We ran DFT (r2SCAN) on Y4SiSe3 (Cmmm, orthorhombic) and found that its DOS at E_F is 0.34 per eV per atom.
We ran DFT (r2SCAN) on Ni3PtSi2 (P4mm) and found that its DOS at E_F is 0.16 per eV per atom.
We ran DFT (r2SCAN) on Sc3Zn4Ge2 (P-62m) and found that its DOS at E_F is 0.39 per eV per atom.
We ran DFT (r2SCAN) on TiPtAu (P4/nmm, tetragonal) and found that its DOS at E_F is 0.41 per eV per atom.
We ran DFT (r2SCAN) on Mg2Ir5GaSi2 (P4/mbm, tetragonal) and found that its DOS at E_F is 0.30 per eV per atom.
When La2Rh4Sn3As (P-4m2) is calculated with DFT (r2SCAN), the DOS at E_F is 0.51 per eV per atom.
When YMn6Co6 (Immm, orthorhombic) is calculated with DFT (r2SCAN), the DOS at E_F is 0.68 per eV per atom.
When Ca6AgGa5 (Cmmm, orthorhombic) is calculated with DFT (r2SCAN), the DOS at E_F is 0.53 per eV per atom.
When V2Ni9Ga (P4/mmm, tetragonal) is calculated with DFT (r2SCAN), the DOS at E_F is 0.65 per eV per atom.
We ran DFT (r2SCAN) on Gd2Rh2Cd (Immm, orthorhombic) and found that its DOS at E_F is 0.55 per eV per atom.
When Rh5In4Ga (P4/mmm, tetragonal) is calculated with DFT (r2SCAN), the DOS at E_F is 0.29 per eV per atom.
We ran DFT (r2SCAN) on YbRhAl (Pnma, orthorhombic) and found that its DOS at E_F is 0.87 per eV per atom.
We ran DFT (r2SCAN) on Mg3Rh (P63/mmc) and found that its DOS at E_F is 0.37 per eV per atom.
When Zr4NiAg (P4/mcc, tetragonal) is calculated with DFT (r2SCAN), the DOS at E_F is 1.04 per eV per atom.
We ran DFT (r2SCAN) on BaMnAgP (P4/nmm, tetragonal) and found that its DOS at E_F is 0.32 per eV per atom.
When Sr6PtAu5 (Cmmm, orthorhombic) is calculated with DFT (r2SCAN), the DOS at E_F is 0.62 per eV per atom.
We ran DFT (r2SCAN) on Zr2RhAs (P2_1/m, monoclinic) and found that its DOS at E_F is 0.71 per eV per atom.
When Y10Al4Ge11 (C2/m, monoclinic) is calculated with DFT (r2SCAN), the DOS at E_F is 0.44 per eV per atom.
When Tm2NiAs2 (P6_3/mmc, hexagonal) is calculated with DFT (r2SCAN), the DOS at E_F is 0.21 per eV per atom.
We ran DFT (r2SCAN) on HoBe13 (Fm-3c, cubic) and found that its DOS at E_F is 0.17 per eV per atom.
When Sc4Ir2Cu3 (P-3m1, trigonal) is calculated with DFT (r2SCAN), the DOS at E_F is 0.50 per eV per atom.
When Y4Ga5Ge2 (P2/m) is calculated with DFT (r2SCAN), the DOS at E_F is 0.45 per eV per atom.
We ran DFT (r2SCAN) on Pd3Cu2Sn (Cmmm, orthorhombic) and found that its DOS at E_F is 0.33 per eV per atom.
When Y4Ni2Pd (I-42d, tetragonal) is calculated with DFT (r2SCAN), the DOS at E_F is 0.58 per eV per atom.